Calculated properties

ordered CdSi0.5Ge0.5N2 (space group P222_1, orthorhombic), superlattice with 2/2 periodicity by HSE06 → mean distance from Ge to its 4 nearest neighbours 1.853 Å